Simulation summary

Task: estimate the DFT-PBE result for Ga4AlAs5 (#8).
Answer: volume of the unit cell 478.2 Å³, number of formula units Z 2 and volume per atom 23.91 Å³

Q: What does r2SCAN+rVV10 give for Lu2Te3 (lutetium(III) telluride) (#70)?
A: The cell volume (Z = 16) is 2601 Å³.

Task: estimate the DFT-PBE result for La4Te3SO4 (#8).
Answer: cell volume 549.0 Å³ and number of atoms in the cell 24

Q: What does DFT-r2SCAN give for TiTaB3 (#63)?
A: The cell volume is 192.4 Å³, the number of formula units Z is 4 and the volume per atom is 9.620 Å³.

Task: estimate the MACE-MPA-0 (machine-learned potential) result for RhCo (#166).
Answer: unit cell volume (hexagonal axes) 77.76 Å³ and number of formula units Z 3

Q: What does AM05 give for TaNbTiSi6 (#3)?
A: The cell volume is 126.9 Å³ and the number of formula units Z is 1.

Task: estimate the DFT-PBE result for Pb2NbSnO6 (#123).
Answer: unit cell volume (Z = 1) 141.3 Å³ and volume per atom 14.13 Å³

Q: What does PET-OMAD-S (machine-learned potential) give for Cd2HgS2Se (#1)?
A: The volume of the unit cell is 273.0 Å³, the number of atoms in the cell is 12 and the volume per atom is 22.75 Å³.

Task: estimate the HSE06+D3 result for MgAl2Se4 (#166).
Answer: volume of the unit cell (hexagonal axes) 481.7 Å³, number of formula units Z 3 and volume per atom 22.94 Å³

Q: What does r2SCAN+rVV10 give for Sn2TeSe3 (Pm)?
A: The conventional cell volume (6 atoms) is 167.8 Å³.

Task: estimate the DFT-PBEsol result for CoGa2Se4 (I-42m).
Answer: cell volume (14 atoms) 319.1 Å³ and volume per atom 22.79 Å³

Q: What does DFT-HSE06 give for KSrAg2Te4 (#107)?
A: The unit cell volume (Z = 2) is 488.0 Å³ and the volume per atom is 30.50 Å³.